An Er atom occupying a Ca lattice site (Er_Ca) in Ca5(BO3)3F (Cm, no. 8) (4b (0.11 0.38 0.29), allowed μi giving the lowest defect E_form) was studied in r²SCAN with HSE06 band edges, where its formation energy at the VBM for charge state +1 equals -3.53 eV and its formation energy at the VBM for charge state -1 equals 7.13 eV.
Within r²SCAN+rVV10, BaSbI (Cmcm, no. 63) is found to have an interband imaginary permittivity ε″ at 0.5 eV of 2.4, an interband imaginary permittivity ε″ at 0.75 eV of 11, an interband imaginary permittivity ε″ at 1 eV of 2.9, an interband imaginary permittivity ε″ at 1.25 eV of 1.3, an interband imaginary permittivity ε″ at 1.5 eV of 1.2 and an interband imaginary permittivity ε″ at 2 eV of 1.2.